Computed values

Task: estimate the learned potential, on a structure that it relaxed and DFT didn't result for a (001)-oriented surface of Ru3Ga in C2/m.
Answer: adsorption energy of CO by a learned potential, on a structure that it relaxed and DFT didn't -0.95 eV